Computed values

When trigonal BaCd2P2 (space group P-3m1, trigonal) is calculated with r2SCAN, the unit cell volume (5 atoms) is 128.9 Å³.
When Mg6Zn2NiO9 (space group P-3m1) is calculated with r2SCAN, the cell volume is 168.5 Å³ and the number of formula units Z is 1.